Simulation summary

Formula, Space group, Method, Result
C2H7N3O2, #2, r2SCAN+rVV10, unit-cell volume 211.8 Å³; number of atoms in the cell 28
SrAg2In5, #71, r2SCAN, unit-cell volume (16 atoms) 402.2 Å³
niobium monoarsenide, #109, HSE03, unit-cell volume (Z = 4) 138.4 Å³
In2STe2, #44, PET-OMAD-S (machine-learned potential), unit-cell volume 317.3 Å³; number of formula units Z 2
BiSbSeTe2, #6, PET-OMat-S+D3(BJ) (machine-learned potential), unit-cell volume 311.2 Å³; number of atoms in the cell 10; volume per atom 31.12 Å³
ScMgRuCu, #216, r2SCAN, unit-cell volume (16 atoms) 251.2 Å³
α-sodium vanadium trioxide, -, PBE, unit-cell volume (40 atoms) 594.4 Å³
ScPd2Zn3, #99, MACE-MPA-0 (machine-learned potential), unit-cell volume 94.84 Å³; number of formula units Z 1
BeGa2Te2, I-4m2, r2SCAN+rVV10, unit-cell volume (10 atoms) 244.8 Å³
Gd2Si2O7, P21/c, r2SCAN, unit-cell volume (Z = 4) 521.8 Å³
Mo2P3, #187, MACE-MPA-0 (machine-learned potential), unit-cell volume 76.05 Å³; number of formula units Z 1; volume per atom 15.21 Å³
WVN2, #25, SCAN, unit-cell volume (Z = 1) 37.28 Å³
Na3Ba3SbBi2, #189, r2SCAN, unit-cell volume (9 atoms) 332.1 Å³
Ba2SrAl2SnSe9, P-3m1, MACE-MPA-0 (machine-learned potential), unit-cell volume (15 atoms) 412.1 Å³
trigonal Te, P3121, LDA, unit-cell volume 94.29 Å³; number of atoms in the cell 3
GeTa2C2Sn, #156, PBE, unit-cell volume 104.2 Å³; number of formula units Z 1
9R-BaRuO3, R-3m, PBEsol, "unit-cell volume (hexagonal axes, 45 atoms) 603.0 Å³"
TiNbSnC, #164, HSE06, unit-cell volume 121.4 Å³; number of formula units Z 2
Cd2Zn2SnGeO8, Pmm2, PBEsol, unit-cell volume 173.9 Å³; number of formula units Z 1; volume per atom 12.42 Å³
BaSrPb, #62, r2SCAN+rVV10, unit-cell volume 497.9 Å³; number of formula units Z 4; volume per atom 41.49 Å³
orthorhombic InS, Pnnm, r2SCAN+D3(BJ)-ATM, unit-cell volume 192.2 Å³; number of formula units Z 4; volume per atom 24.02 Å³
CoNiFe6, #65, HSE06, unit-cell volume 192.0 Å³; number of atoms in the cell 16
Nb2Ga, #139, HSE06, unit-cell volume 102.2 Å³; number of atoms in the cell 6
Y4P2Se3, P-6m2, MACE-MPA-0 (machine-learned potential), unit-cell volume (Z = 1) 246.4 Å³; volume per atom 27.38 Å³